Simulation summary

According to r²SCAN, Ir₂ZrCa (space group P4/mmm) (-1.5% biaxial strain in the (001) plane) has a lowest optical phonon at the zone centre (negative if imaginary) of 88.19 cm⁻¹. According to GGA-PBEsol, Al₃Ga₂InAs₆ (space group P3m1) (+1.5% biaxial strain in the (0001) plane) has a lowest optical phonon at the zone centre (negative if imaginary) of 33.62 cm⁻¹. According to PET-MAD-S 1.6 (machine-learned potential), AlB₃As₄ (space group R3m) (at 20 GPa) has a lowest optical phonon at the zone centre (negative if imaginary) of 55.54 cm⁻¹. At the LDA level, Cu₃Ir₂Ni (space group Pmmm) shows a lowest optical phonon at the zone centre (negative if imaginary) of 77.45 cm⁻¹. At the rVV10 level, TiSn₂Se₄S₂ (space group C2/m) shows a lowest optical phonon at the zone centre (negative if imaginary) of -108.7 cm⁻¹. According to LDA, ZnMgTe₂ (space group I-42d) (+1% biaxial strain in the (110) plane) has a lowest optical phonon at the zone centre (negative if imaginary) of 48.78 cm⁻¹. At the r²SCAN level, Mg3HgS4 (space group P-43m) (+1% biaxial strain in the (110) plane) shows a lowest optical phonon at the zone centre (negative if imaginary) of 56.63 cm⁻¹, a mean electronic relative permittivity of 4.627 and a long-wavelength refractive index (mean over directions) of 2.151. According to GGA-PBEsol, Zn₄MgSe₂Te₃ (space group R3m) (+1% uniaxial strain along [1-100]) has a lowest optical phonon at the zone centre (negative if imaginary) of 25.99 cm⁻¹.